First-principles data

Compound & Space group & Theory & Result \\
\hline
cubic calcium chloride (CaCl$_{2}$) & #225 & AM05 & cell volume V (Z = 4) 298.0 Å³; volume per atom 24.84 Å³ \\
orthorhombic Sr$_{2}$GeN$_{2}$ & #64 & PBEsol & cell volume V 732.4 Å³; number of atoms in the cell 40; volume per atom 18.31 Å³ \\
rhombohedral Ge$_{5}$Si$_{9}$ & #160 & PBE & cell volume V (hexagonal axes, 42 atoms) 902.6 Å³ \\
rhombohedral HgAsP & #160 & r2SCAN-L & cell volume V (hexagonal axes) 238.9 Å³; number of atoms in the cell 9 \\
wurtzite GaN & P63mc & AM05 & cell volume V 46.02 Å³; number of formula units Z 2 \\
cubic Sr$_{2}$ScPO$_{6}$ & #225 & PBEsol & cell volume V 438.5 Å³; number of formula units Z 4 \\
orthorhombic ScHf$_{2}$N$_{3}$ & #71 & r2SCAN & cell volume V 137.8 Å³; number of atoms in the cell 12; volume per atom 11.48 Å³ \\
hexagonal AuAg$_{3}$ & #194 & MACE-MPA-0 (machine-learned potential) & cell volume V (Z = 2) 143.9 Å³ \\
hexagonal nickel chloride (NiCl$_{2}$) & #186 & rVV10 & cell volume V (Z = 2) 120.1 Å³; volume per atom 20.02 Å³ \\
trigonal Na$_{4}$Cu$_{6}$O$_{5}$ & #159 & r2SCAN+U & cell volume V (30 atoms) 415.2 Å³ \\
Nb2RuCo & P4/mmm & r2SCAN+rVV10 & cell volume V (4 atoms) 59.02 Å³ \\
cubic gallium telluride (GaTe) & #221 & PBE & cell volume V (Z = 1) 50.55 Å³; volume per atom 25.27 Å³ \\